r2SCAN run on CuHfSc (I4mm), (110) slab, 8.9 Å film finished: surface energy γ = 1.45 J/m2
r2SCAN run on Nb6RhAl (Pm-3), (321) surface finished: surface energy γ = 2.48 J/m2
r2SCAN run on NiAs-type CoAs, (10-11) slab finished: surface energy γ = 1.19 J/m2
r2SCAN run on YSi2 (Cmmm), (170) surface finished: surface energy γ = 0.84 J/m2
r2SCAN run on NiMg15Si16As32 (P2), (100) slab finished: surface energy γ = 0.98 J/m2
r2SCAN run on Sn6Co4Ca (I-42m), (001) slab, 4.6 Å film finished: surface energy γ = 1.19 J/m2
r²SCAN+rVV10 run on CdPbBr4 (P2_12_12_1), (001) slab finished: surface energy γ = 0.25 J/m2
r²SCAN+D3(BJ)-ATM+SOC run on ordered Mg2Si0.25Sn0.75 (Pm-3m), (111) slab, 7.7 Å film finished: surface energy γ = 0.64 J/m2
r2SCAN run on ZrRhSb (F-43m), (111) surface (remark: may be polar) finished: surface energy γ = 1.87 J/m2
PET-OMat-S+D3(BJ) (machine-learned potential) run on HgK2GeSe4 (I-42m), (100) slab, 15.9 Å film finished: surface energy γ = 0.35 J/m2
r2SCAN run on ordered Hg0.6Zn0.4Te (C2), (100) slab, 10.0 Å film finished: surface energy γ = 0.42 J/m2
r2SCAN run on MoHf4Ge3 (I4/mcm), (111) slab finished: surface energy γ = 2.00 J/m2
r2SCAN run on Ga2Ni6Gd3 (Im-3m), (100) slab finished: surface energy γ = 1.56 J/m2
r2SCAN run on cubic Laves phase Cr2Hf, (110) slab, top layer half a layer of Cr, then HfCr finished: surface energy γ = 2.24 J/m2
r2SCAN run on delafossite AgLuO2, (01-15) slab finished: surface energy γ = 1.08 J/m2
r²SCAN+SOC run on MoTi2Sb (P4/mmm), (110) slab, 7.2 Å film finished: surface energy γ = 1.37 J/m2
r²SCAN+rVV10 run on Pd7PtIn2Al2 (Pm), (013) surface finished: surface energy γ = 1.70 J/m2
r²SCAN+rVV10 run on NiAs-type CrSe (P6_3/mmc), (10-11) slab finished: surface energy γ = 0.77 J/m2
HISS run on LaNaRb2F6 (I4/m), (100) slab, 9.5 Å film (remark: doubtful: it includes the strain energy of another functional's geometry) finished: surface energy γ = 0.45 J/m2
r2SCAN run on GaPdRhBa2 (P4/nmm), (101) slab, 8.5 Å film finished: surface energy γ = 0.72 J/m2
r2SCAN run on NiCoSi (Pnma), (013) slab finished: surface energy γ = 1.98 J/m2
r2SCAN run on ScPd (Pm-3m), (110) surface, ending in ScPd over ScPd finished: surface energy γ = 1.28 J/m2
r²SCAN+rVV10 run on C6O3N6 (P2_1), (100) slab finished: surface energy γ = 0.18 J/m2
HSE06 run on TiSc2B6 (P6/mmm), (10-10) slab, 9.3 Å film (remark: doubtful: it includes the strain energy of another functional's geometry) finished: surface energy γ = 3.20 J/m2
r2SCAN run on ordered NiGe0.125Si0.875 (P-1), (001) slab, top layer Ni4GeSi3, then Ni4Si4 finished: surface energy γ = 1.85 J/m2
r2SCAN run on Ag5Cu (P4/mmm), (103) slab, top layer Ag5Cu, then Ag5Cu finished: surface energy γ = 0.98 J/m2
r²SCAN+rVV10 run on HfSe2Cl2 (C2/m), (11-2) surface finished: surface energy γ = 0.24 J/m2
r²SCAN+rVV10 run on SrBiS2F (P4/nmm), (112) surface, ending in S (out of SrS) over Bi, half a plane of F, S, Sr (out of SrS) and SrS finished: surface energy γ = 0.60 J/m2
HSE06 run on ZnInGeAs3 (Cm), (010) surface, 4.1 Å film (remark: doubtful: it includes the strain energy of another functional's geometry) finished: surface energy γ = 0.44 J/m2
r2SCAN run on Pd, (110) slab, top layer half a layer of Pd, then Pd finished: surface energy γ = 1.81 J/m2 [experiment: Pd (fcc, Fm-3m): mean surface energy 2.1 J/m²]
r²SCAN+rVV10 run on Bi4In4K3 (Immm), (100) slab finished: surface energy γ = 0.40 J/m2
r2SCAN run on CsIO3 (Pmn21), (100) surface, 13.1 Å film finished: surface energy γ = 0.25 J/m2